DFT results

r²SCAN+U predicts that FeAs2O6 (space group C2/m) has a splitting between the top valence band and the next same-spin band of 1.44 eV.

r²SCAN+rVV10 predicts that Sn2AsSe4 (space group Cc) has a computed Eg^SOC of 0.00 eV.

DFT-r2SCAN predicts that Pd2SnGe (space group Pmc21) has a Pd 4d partial density of states at the Fermi level per eV per Pd atom of 0.17, a Sn 5s partial density of states at the Fermi level per eV per Sn atom of 0.064, a Sn 5p partial density of states at the Fermi level per eV per Sn atom of 0.26, a Ge 4s partial density of states at the Fermi level per eV per Ge atom of 0.093 and a Ge 4p partial density of states at the Fermi level per eV per Ge atom of 0.27.

DFT-HSE06 gives InGa3As3N (space group Pm) (+3.6% [001] uniaxial strain) an elastic strain energy of 10.28 meV/atom and a uniaxial stress (tension positive) of 4.342 GPa.

DFT-r2SCAN predicts that Cr2ZnN (space group R3m) has a ħω_p of 1.18 eV, a root mean square (RMS) electron velocity on the Fermi surface of 1.78 ×10⁵ m/s, a ρλ of 66.6 ×10⁻¹⁶ Ω m², a smallest principal plasma frequency of 0.74 eV, a highest plasma frequency ωp in any direction of 1.35 eV and a ρλ along the most favorable axis of 51.6 ×10⁻¹⁶ Ω m².

r²SCAN+rVV10 gives P-62m TaN(10-11)/P-421m BaSe3(001) a shortest interfacial contact distance of 2.40 angstrom and an interfacial dipole shift of -1.19 eV.

DFT-r2SCAN predicts that Cu2MoO4 (space group Fddd) has an EFG Vzz (Cu) of -7.46 ×10²¹ V/m², an asymmetry parameter of the electric field gradient at Cu of 0.17, a Cu quadrupolar coupling magnitude of 39.7 MHz, a position of the highest-frequency peak in the copper NQR spectrum of 20.0 MHz, an EFG Vzz (Mo) of -1.15 ×10²¹ V/m² and an asymmetry parameter of the electric field gradient at Mo of 0.28.

SevenNet-0 (machine-learned potential) gives Rb2SeI4 (space group I4/mmm) an average volume per atom of 49.3 Å^3/atom.

DFT-HSE06 gives GdVO3 (space group Pnma) a max abs(m) in Gd atomic spheres of 6.86 μB and a max abs(m) in V atomic spheres of 1.52 μB.

DFT-r2SCAN predicts that Cs2SrPa2O7 (space group I4/mmm) has an average volume per atom of 19.3 Å^3/atom.

DFT-r2SCAN predicts that HoAuIn (space group P-62m) has a phonon energy at 50% accumulation of the 77 K electrical resistivity of 6.8 meV.

DFT-r2SCAN gives Nb2CuZn (space group P4/mmm) a colour parameter L* of 76, a CIE a* of 2, a CIE b* of -5 and a chroma (C*ab) of 6.

r²SCAN+rVV10 predicts that C14H17BrCl2N2S (space group P-1) has an EFG Vzz (S) of 18.6 ×10²¹ V/m², an asymmetry parameter of the electric field gradient at S of 0.76, a S quadrupolar coupling magnitude of 31.2 MHz and a position of the highest-frequency peak in the sulfur NQR spectrum of 17.0 MHz.

DFT-r2SCAN gives ZrIrP (space group P21/m) a density of states at the Fermi energy of 0.28 per eV per atom.

r²SCAN+rVV10 gives a neutral Y vacancy in Sr2YGaTe5 (space group Cmc21) (Y-rich) a formation energy without structural relaxation of 7.00 eV and a change in total magnetic moment of 1 μB.

r²SCAN+rVV10 gives Fd-3m MgAl2O4(100)/F-43m SiGe(110), coincidence cell 2 a shortest interfacial contact distance of 1.67 angstrom.

HSE06+SOC predicts that electrons in Nb2Rh2InSb (space group I-42d) has a Seebeck coefficient S at T = 600 K and doping concentration 1e+18 cm⁻³ of -551 uV/K, a Seebeck coefficient S at T = 600 K and doping concentration 1e+19 cm⁻³ of -355 uV/K, a Seebeck coefficient S at T = 600 K and doping concentration 1e+20 cm⁻³ of -173 uV/K and a Seebeck coefficient S at T = 600 K and doping concentration 1e+21 cm⁻³ of -64 uV/K.

DFT-r2SCAN gives Cu2NiAl (space group Pmmn) a width of the hyperbolic frequency range of 0.00 eV and an interband ε2 averaged over 800–2500 nm of 21.

r²SCAN+rVV10 gives PbTiO3 (space group R-3) a computed direct gap Eg^dir of 2.78 eV and a computed Eg^SOC of 2.24 eV.

DFT-r2SCAN predicts that LaPdPt4 (space group F-43m) has a reflectance (λ = 450 nm) of 61 %, a reflectance (λ = 550 nm) of 64 %, a reflectance (λ = 633 nm) of 58 % and a reflectance (λ = 650 nm) of 57 %.

PET-OMat-S (machine-learned potential) predicts that HfMnAu4 (space group C2/m) (under +1.5% shear between [010] and [100]) has a minimum optical phonon frequency ω_min at the Γ point (imaginary modes negative) of 63.80 cm^-1.

DFT-r2SCAN predicts that orthorhombic dinickel silicide has an elastic stiffness c33 of 362 GPa, an elastic stiffness c44 of 63.0 GPa and an elastic stiffness c66 of 79.3 GPa.

r²SCAN+rVV10 predicts that Cmcm NbB(010)/R-3m KDyS2(10-14) (remark: this method failed a lab check: work of separation) has a W_sep of 1.41 J m-2.

DFT-r2SCAN predicts that Ba3Mn2WO9 (10-10) (space group P-3m1) (outermost layer a half layer of O, subsurface BaMnO, 2 O and BaWO) has a m_loc of the uppermost Mn sites of 2.91 μB.